Task: estimate the DFT-r2SCAN result for Ga$_2$Ti$_5$N$_3$ (R-3m).
Answer: G 123 GPa and E 301 GPa

Q: What does DFT-r2SCAN give for Hf$_3$Co$_2$Pd (P4/mmm)?
A: The G is 61.7 GPa, the E is 163 GPa, the Poisson's ratio σ is 0.32, the crystal density is 12.6 g cm⁻³, the bulk modulus is 152 GPa and the universal anisotropy factor A$_U$ is 0.07.

Task: estimate the DFT-r2SCAN result for Pt$_6$ZnSn (P4/mmm).
Answer: G 73.7 GPa, E 199 GPa, Poisson's ratio σ 0.35, crystal density 18.1 g cm⁻³, bulk modulus 228 GPa and universal anisotropy factor A$_U$ 0.26

Q: What does DFT-r2SCAN give for V$_3$Si$_2$O$_8$ (Cmce)?
A: The G is 100 GPa and the E is 255 GPa.

Task: estimate the DFT-r2SCAN result for YbCr4Al8 (I4/mmm).
Answer: G 80.7 GPa, E 186 GPa, Poisson's ratio σ 0.15, crystal density 4.69 g cm⁻³, bulk modulus 89.7 GPa and universal anisotropy factor A$_U$ 0.11

Task: estimate the DFT-r2SCAN result for Sc$_2$SbO (Pmmn).
Answer: G 34 GPa and E 93 GPa

Q: What does DFT-r2SCAN give for Cu$_2$ZnGeTe$_4$ (I-42m)?
A: The G is 26 GPa and the E is 68 GPa.

Task: estimate the DFT-r2SCAN result for Ca5Au2Ga (I4/mcm).
Answer: G 17.3 GPa, E 45.2 GPa, Poisson's ratio σ 0.30, crystal density 4.88 g cm⁻³, bulk modulus 38.2 GPa and universal anisotropy factor A$_U$ 0.34

Task: estimate the r²SCAN+rVV10 result for Ba$_2$SrThTe$_7$ (Imm2).
Answer: G 16 GPa and E 41 GPa

Q: What does r²SCAN+rVV10 give for ordered Sr$_{0.5}$Ca$_{0.5}$SnTe$_2$ (P2/m)?
A: The G is 25.0 GPa, the E is 62.5 GPa, the Poisson's ratio σ is 0.25, the crystal density is 5.41 g cm⁻³, the bulk modulus is 41.9 GPa and the universal anisotropy factor A$_U$ is 1.9.

Task: estimate the r²SCAN+rVV10 result for Sr$_8$Bi$_5$Se (I-4).
Answer: G 17.1 GPa, E 43.7 GPa, Poisson's ratio σ 0.28, crystal density 6.06 g cm⁻³, bulk modulus 33.0 GPa and universal anisotropy factor A$_U$ 0.80

Q: What does DFT-r2SCAN give for Mn(BH$_4$)$_2$ (I4$_1$/acd)?
A: The G is 12.8 GPa, the E is 33.7 GPa, the Poisson's ratio σ is 0.32, the crystal density is 1.59 g cm⁻³, the bulk modulus is 30.0 GPa and the universal anisotropy factor A$_U$ is 0.88.